formula & space group & functional & DOS effective mass m$_d$* of the conduction band [m0] & conduction-band effective DOS at 300 K [cm⁻³] & energy of the next same-spin conduction band above the lowest conduction band [eV] & opposite-spin CB edge relative to the overall CB minimum [eV] & effective mass of a hole (m*$_h$) [m0] & hole DOS mass m$_{dh}$ [m0] \\
\hline
orthorhombic RbHgNpTe$_3$ & Cmcm & r2SCAN+rVV10 & 0.21 & 2.3e+18 & 0.60 & 0.06 & 0.59 & 0.82 \\